When (SF₃)(BF₄) (P2₁2₁2₁, No. 19) is calculated with r2SCAN+rVV10, the unit cell volume (Z = 4) is 520.6 Å³.
We ran r²SCAN on Zn₅STe₄ (Imm2, No. 44) and found that its unit cell volume (20 atoms) is 531.5 Å³.
We ran HSE06+D3(BJ) on FeI₄ (I4̄2m, No. 121) (remark: doubtful: it relaxed to a cell whose proportions differ from the given one's by over 8%) and found that its unit cell volume is 357.9 Å³, its number of atoms in the cell is 10 and its volume per atom is 35.79 Å³.
When Ca₄Pb₆As₆O₂₄BrCl (P3̄, No. 147) is calculated with HSE06, the unit cell volume is 658.7 Å³ and the number of formula units Z is 1.